Computed values

Formula; Space group; Method; Remark; Ratio of electrical conductivity to relaxation time at 300 K without doping [×10¹⁸ per Ω m s]; Ratio of electrical conductivity to relaxation time at 600 K without doping [×10¹⁸ per Ω m s]; Ratio of electrical conductivity to relaxation time at 900 K without doping [×10¹⁸ per Ω m s]
Hg5Se4S; R3m; r2SCAN with spin–orbit coupling; The undoped crystal's own electrons and holes change the coefficient by 10 μV/K or more up to 10¹⁹ per cm³ at 300 K, up to 10²⁰ at 600 K and up to 10²⁰ at 900 K, and the second set's often at heavier doping and lower temperature too. Those values, of which some even have their sign reversed, hang on the overlap, and on giving electrons and holes the same relaxation time. r2SCAN can close a real gap; 0.86; 2.3; 4.0